Calculated properties

[r²SCAN] NbGe in No. 198: cell volume (8 atoms) = 135.5 Å³, volume per atom = 16.94 Å³